[rMS-RPBEl] NaAu3TiTe4 (P-43m): me* = 0.25 m_e
[HSE06 + SOC] Pb2MgWO6 (Fm-3m), electrons: maximum S²σ/τ at 300 K for abs(S) ≥ 100 μV/K = 19 ×10¹⁰ W/(m K² s)
[TM] Mg5Cu3 (Cmmm): electronic DOS in a window of about ±0.2 eV centered on the Fermi energy = 0.297 states/eV per atom
[r²SCAN] ordered Ti2Ta0.5Nb0.5 (P-1): density of states at the Fermi level = 1.29 per eV per atom
[r2SCAN+rVV10] CdBeTe2 (Cm): theoretical Eg^dir = 2.10 eV, theoretical Eg^SOC = 1.90 eV
[r²SCAN] PdPt2Zn4 (I4/mmm): Re εr at 633 nm wavelength = -5.7, imaginary part of the dielectric function at 633 nm = 11
[DFT-LDA] ordered W0.2Mo0.8Se2 (Cm), two-dimensional crystal, 2 ML (remark: doubtful): surface ionization potential = 5.4 eV
[PET-OMat-S (machine-learned potential)] SrPt3Cu2 (P6/mmm): lowest optical phonon frequency at Γ (imaginary shown as negative) = 69.25 cm^-1
[r2SCAN and r2SCAN+rVV10] ThP2S6 (P42/m): maximum polar LO phonon wavenumber = 633 cm^-1
[HSE] CsZnCrSe3 (P21/m): theoretical bandgap energy = 1.6 eV
[r²SCAN] Cu8Au2Si (C2/m): plasma energy = 6.67 eV, RMS Fermi velocity = 8.47 ×10⁵ m/s, ρ0 × λ = 9.81 ×10⁻¹⁶ Ω m², lowest plasma frequency ωp = 6.43 eV, ωp,max = 7.03 eV, product of resistivity and electron mean free path along the most favourable axis = 9.05 ×10⁻¹⁶ Ω m²
[r²SCAN] CaY5 (Cm): EFG Vzz (Ca) = 0.60 ×10²¹ V/m², ηQ(Ca) = 0.49, Ca quadrupolar coupling constant CQ (absolute value) = 0.591 MHz, highest Ca NQR frequency = 0.124 MHz
[HSE] zinc oxide (ZnO), N–S defect pair (N(O)–S(O)) (remark: N_O–S_O can rearrange into a lower defect): (3+/2+) charge transition level above the VBM = 0.42 eV, (3+/2+) charge transition level below the CBM = 2.11 eV, (2+/+) charge transition level above the VBM = 0.58 eV, (2+/+) charge transition level below the CBM = 1.95 eV, (+/0) charge transition level above the VBM = 0.95 eV, (+/0) charge transition level below the CBM = 1.58 eV
[r²SCAN] SmPd2Pb (P63/mmc): formation energy = -0.7 eV per atom
[HSE] In4GaP4Sb (Imm2), at 4.5 GPa: lowest optical phonon frequency at Γ (imaginary shown as negative) = 33.65 cm^-1
[r²SCAN] Ta2Ni4Al3Ga3 (I4/mmm): formation energy = -0.4 eV per atom
[G0W0+BSE] lithium hexafluorohafnate (Li2HfF6) (P-31m): binding energy E_bind of the lowest momentum-direct exciton = 3.282 eV, EX (lowest bright state) = 9.943 eV, refractive index n at 589 nm with electron-hole interaction = 1.491
[r2SCAN+rVV10] NbAu2(11-20) [P6/mmm]/NbGa3(001) [I4/mmm] interface: work of separation = 3.60 J m⁻², d_min (film–substrate) = 2.58 Å, contact potential difference (CPD) = 0.78 eV
[r²SCAN] NaInF4 (P31): ratio of bulk to shear moduli (K/G) = 1.94, longitudinal speed of sound = 4.60 km s⁻¹, sound velocity vT (shear mode) = 2.54 km s⁻¹, Debye-averaged speed of sound = 2.83 km s⁻¹, θD = 358 K, κph,min = 0.97 W/mK
[DFT-LDA] CoFe (C2/m): net spin moment = 0.0 μ_B/atom; vs experiment: CoFe (ordered CsCl type, Pm-3m): saturation moment per atom 2.5 μB (298 K, atomically ordered, approximate value)
[r²SCAN] ScMgIn (P63/mmc): worst-axis resistivity scaling figure of merit ρ0 × λ = 43.2 ×10⁻¹⁶ Ω m²
[r2SCAN+U] Li8CoO6 (P63cm): first-neighbor distance r(Co–O) = 1.78 Å, first-neighbor distance r(Li–O) = 1.94 Å
[HSE] Rb2CdVCl6 (Fm-3m): theoretical Eg^dir = 2.94 eV
[r2SCAN + SOC] BaAs2F8 (C2/m), holes: 300 K Seebeck coefficient when doped to 1e+18 carriers per cubic centimeter = 708 uV/K, 300 K Seebeck coefficient when doped to 1e+19 carriers per cubic centimeter = 510 uV/K, 300 K Seebeck coefficient when doped to 1e+20 carriers per cubic centimeter = 314 uV/K, 300 K Seebeck coefficient when doped to 1e+21 carriers per cubic centimeter = 132 uV/K
[r²SCAN] niobium indium carbide MAX phase: 300 K resistivity of 8-nm-wide square nanowires from r2SCAN, corrected for spin-orbit interaction where applicable = 32.7 micro-ohm cm, Drude relaxation time at 300 K (r2SCAN, with any spin-orbit correction) = 11.3 fs, phonon contribution to the resistivity at 77 K from Ziman's formula with the r2SCAN functional and any spin-orbit coupling (SOC) correction = 2.82 micro-ohm cm, plasma frequency (r2SCAN, with any SOC correction) = 4.24 eV, (1/ρ)(dρ/dT) of the phonon-limited resistivity at 300 K in r2SCAN with any SOC correction = 0.402 % per K, resistivity anisotropy ρ_max/ρ_min = 2.03
[r²SCAN] SrPdNpO6 (P-31c): first-neighbor distance r(Pd–O) = 2.01 Å, first-neighbor distance r(Np–O) = 2.07 Å, first-neighbor distance r(Sr–O) = 2.52 Å
[r2SCAN + SOC] Ba3SnO4 (Pmn21), holes: maximum power factor divided by relaxation time at 300 K = 7.3 ×10¹⁰ W/(m K² s), maximum power factor divided by relaxation time at 600 K = 20 ×10¹⁰ W/(m K² s), maximum power factor divided by relaxation time at 900 K = 33 ×10¹⁰ W/(m K² s)
[r²SCAN] Ca3Mg2Zn (P4/mmm): R(450 nm) = 59 %, R(550 nm) = 61 %, R(633 nm) = 61 %, R(650 nm) = 62 %
[r²SCAN] (2 1 1)-oriented Mo2MnB2 surface (P4/mbm): E_surf = 3.1 J m⁻²
[r2SCAN+rVV10] C11H9N5OS (P-1): average Bader charge of C = 0.27 e, average Bader charge of H = 0.14 e, average Bader charge of O = -1.11 e, average Bader charge of N = -0.66 e, average Bader charge of S = 0.12 e
[r2SCAN+rVV10] SrHg(111) [Pm-3m]/AlAsO4(0001) [P3121] interface: d_min (film–substrate) = 2.31 Å
[r2SCAN + SOC] Ga3AsTe3 (Pmn21): hole-band spin splitting = 12 meV, linear-in-k valence-band spin-splitting parameter = 0.29 eV Å, CB spin splitting = 8 meV, spin-splitting parameter α of the conduction band = 0.49 eV Å